Computed values

compound, space group, method, result
SrYMgIn, P4mm, DFT (r2SCAN), imaginary part of the dielectric constant due to interband transitions at 0.5 eV 33; imaginary part of the dielectric constant due to interband transitions at 0.75 eV 35; imaginary part of the dielectric constant due to interband transitions at 1 eV 36; imaginary part of the dielectric constant due to interband transitions at 1.25 eV 25; imaginary part of the dielectric constant due to interband transitions at 1.5 eV 22; imaginary part of the dielectric constant due to interband transitions at 2 eV 15
SrAgAl, Pnma, DFT (r2SCAN), imaginary part of the dielectric constant due to interband transitions at 0.5 eV 39; imaginary part of the dielectric constant due to interband transitions at 0.75 eV 43; imaginary part of the dielectric constant due to interband transitions at 1 eV 44; imaginary part of the dielectric constant due to interband transitions at 1.25 eV 34; imaginary part of the dielectric constant due to interband transitions at 1.5 eV 29; imaginary part of the dielectric constant due to interband transitions at 2 eV 18
Zr2Ti3S2, C2/m, DFT (r2SCAN), imaginary part of the dielectric constant due to interband transitions at 0.5 eV 66; imaginary part of the dielectric constant due to interband transitions at 0.75 eV 55; imaginary part of the dielectric constant due to interband transitions at 1 eV 42; imaginary part of the dielectric constant due to interband transitions at 1.25 eV 33; imaginary part of the dielectric constant due to interband transitions at 1.5 eV 26; imaginary part of the dielectric constant due to interband transitions at 2 eV 23
LaAsS, Pnma, DFT (r2SCAN), imaginary part of the dielectric constant due to interband transitions at 0.5 eV 12; imaginary part of the dielectric constant due to interband transitions at 0.75 eV 8.9; imaginary part of the dielectric constant due to interband transitions at 1 eV 9.6; imaginary part of the dielectric constant due to interband transitions at 1.25 eV 9.8; imaginary part of the dielectric constant due to interband transitions at 1.5 eV 9.0; imaginary part of the dielectric constant due to interband transitions at 2 eV 8.1
Sr2PdZn4Ga3, P-4m2, DFT (r2SCAN), imaginary part of the dielectric constant due to interband transitions at 0.5 eV 76; imaginary part of the dielectric constant due to interband transitions at 0.75 eV 50; imaginary part of the dielectric constant due to interband transitions at 1 eV 29; imaginary part of the dielectric constant due to interband transitions at 1.25 eV 26; imaginary part of the dielectric constant due to interband transitions at 1.5 eV 23; imaginary part of the dielectric constant due to interband transitions at 2 eV 16
Pr3Os, Pnma, DFT (r2SCAN), imaginary part of the dielectric constant due to interband transitions at 3 eV 15; imaginary part of the dielectric constant due to interband transitions at 5 eV 5.4
Pd2ZnAl3, P4/mmm, DFT (r2SCAN), imaginary part of the dielectric constant due to interband transitions at 0.5 eV 57; imaginary part of the dielectric constant due to interband transitions at 0.75 eV 58; imaginary part of the dielectric constant due to interband transitions at 1 eV 49; imaginary part of the dielectric constant due to interband transitions at 1.25 eV 49; imaginary part of the dielectric constant due to interband transitions at 1.5 eV 33; imaginary part of the dielectric constant due to interband transitions at 2 eV 24
Ca5Rh3, P6_3/mcm, DFT (r2SCAN), imaginary part of the dielectric constant due to interband transitions at 0.5 eV 62; imaginary part of the dielectric constant due to interband transitions at 0.75 eV 33; imaginary part of the dielectric constant due to interband transitions at 1 eV 27; imaginary part of the dielectric constant due to interband transitions at 1.25 eV 22; imaginary part of the dielectric constant due to interband transitions at 1.5 eV 19; imaginary part of the dielectric constant due to interband transitions at 2 eV 12